Computed values

Task: estimate the PBE result for epsilon-iron monosilicide.
Answer: cell volume V (8 atoms) 88.00 Å³

Task: estimate the PBEsol result for CaHfO6SnSr (F-43m).
Answer: cell volume V 535.2 Å³, number of formula units Z 4 and volume per atom 13.38 Å³

Q: What does HSE03 give for AsC2Hf4S (P-6m2)?
A: The cell volume V is 122.5 Å³, the number of formula units Z is 1 and the volume per atom is 15.31 Å³.

Q: What does r2SCAN+rVV10 give for Lu2Ni2Pb (Cmmm)?
A: The cell volume V (10 atoms) is 192.6 Å³ and the volume per atom is 19.26 Å³.